formula; functional; electron-phonon coupling constant λ; electrons' mean free path at 300 K [nm]
Heusler AuAgZn2; r2SCAN; 0.455; 13.62